Computed values

r²SCAN predicts that trigonal MgF2 [P-31m, No. 162] has a unit cell volume (Z = 3) of 96.03 Å³ and a volume per atom of 10.67 Å³. r2SCAN+rVV10 predicts that orthorhombic SrSc2Sn2Se [Pmmn, No. 59] has a unit cell volume (Z = 2) of 306.2 Å³. DFT-LDA gives GaBr2 [C2/m] a unit cell volume (12 atoms) of 345.9 Å³ and a volume per atom of 28.83 Å³. r²SCAN gives orthorhombic LaPd3Ge [Imma, No. 74] a unit cell volume of 401.4 Å³, a number of atoms in the cell of 20 and a volume per atom of 20.07 Å³. r²SCAN gives RaSi2S5 [I-42d] a unit cell volume of 1686 Å³ and a number of formula units Z of 8. GGA-PBEsol predicts that monoclinic Fe2Pd8Sb [C2/m, No. 12] has a unit cell volume of 321.7 Å³, a number of atoms in the cell of 22 and a volume per atom of 14.62 Å³. r²SCAN gives monoclinic Mn2Ti3O8 [C2/m, No. 12] a unit cell volume (Z = 2) of 291.2 Å³. PET-OMAD-S+D3(BJ) (machine-learned potential) predicts that cubic ordered CuBr0.75Cl0.25 [P-43m, No. 215] has a unit cell volume (8 atoms) of 161.5 Å³ and a volume per atom of 20.19 Å³. r²SCAN predicts that V2Pd4Au3 [Immm] has a unit cell volume of 280.1 Å³ and a number of formula units Z of 2. r2SCAN+U gives monoclinic GeVO2 [C2/m, No. 12] a unit cell volume of 96.88 Å³ and a number of formula units Z of 2. r2SCAN+rVV10 gives Ag2CdCl4 [I-42m] a unit cell volume (14 atoms) of 366.0 Å³. GGA-PBEsol predicts that MgCu4Sn-type MgLaNi4 has a unit cell volume (24 atoms) of 346.9 Å³. r²SCAN predicts that hexagonal Na6BeO4 [P63mc, No. 186] has a unit cell volume of 255.0 Å³, a number of formula units Z of 2 and a volume per atom of 11.59 Å³. GGA-PBE predicts that orthorhombic WNiBe [Pnma, No. 62] has a unit cell volume of 134.2 Å³ and a number of atoms in the cell of 12. r2SCAN+rVV10 gives NbNi2As3 [Pnma] a unit cell volume of 724.3 Å³, a number of formula units Z of 8 and a volume per atom of 15.09 Å³. PET-OMat-S (machine-learned potential) gives monoclinic LaTl2BiSe4 [P2/m, No. 10] a unit cell volume of 254.8 Å³ and a number of formula units Z of 1. r2SCAN+rVV10 predicts that RbIn8 [I4/mmm] has a unit cell volume of 512.8 Å³ and a number of atoms in the cell of 18. r2SCAN+rVV10 predicts that orthorhombic Ba2ScGaS5 [Cmc21, No. 36] has a unit cell volume of 894.6 Å³ and a number of formula units Z of 4. r2SCAN+rVV10 predicts that Cs2Ge2Br3Cl3 [P3m1] has a unit cell volume (10 atoms) of 342.2 Å³. MEAM (force field) gives tetragonal TiCo8 [I4/mmm, No. 139] a unit cell volume of 203.9 Å³ and a number of atoms in the cell of 18. GGA-PBEsol gives monoclinic Mg3Pt6CoNi2 [C2/m, No. 12] a unit cell volume of 333.8 Å³, a number of formula units Z of 2 and a volume per atom of 13.91 Å³. GGA-PBEsol gives Hg3Zn2Te5 [R-3m] a unit cell volume (hexagonal axes) of 761.0 Å³ and a number of atoms in the cell of 30. r2SCAN+rVV10 predicts that monoclinic HgCd2In2Br6 [P2/m, No. 10] has a unit cell volume (11 atoms) of 318.9 Å³. MACE-MPA-0 (machine-learned potential) predicts that monoclinic MgZn2CdO4 [Pm, No. 6] has a unit cell volume (8 atoms) of 112.5 Å³. HSE06+D3 predicts that MoS3 [P4/ncc] has a unit cell volume of 381.3 Å³ and a number of atoms in the cell of 16. r2SCAN+D3(BJ) predicts that trigonal Sn3SeS3Te2 [P3m1, No. 156] has a unit cell volume of 238.5 Å³ and a number of atoms in the cell of 9. r²SCAN predicts that tetragonal Sc4Pt5Al [P4/mmm, No. 123] has a unit cell volume (Z = 1) of 170.6 Å³ and a volume per atom of 17.06 Å³. r²SCAN predicts that hexagonal YHf3N4 [P63/mmc, No. 194] has a unit cell volume of 195.7 Å³ and a number of formula units Z of 2. PET-OMat-S (machine-learned potential) predicts that CuAu-type CuInTe2 has a unit cell volume of 124.7 Å³, a number of atoms in the cell of 4 and a volume per atom of 31.18 Å³. r²SCAN gives HfFeGe [P-62m] a unit cell volume of 140.3 Å³ and a number of atoms in the cell of 9. r²SCAN predicts that Er5Pd2Cu [I4/mcm] has a unit cell volume (Z = 4) of 753.3 Å³ and a volume per atom of 23.54 Å³. PET-MAD-S 1.6 (machine-learned potential) predicts that CsK3Ac4Cl16 [R-3m] has a unit cell volume (hexagonal axes) of 2297 Å³ and a number of atoms in the cell of 72.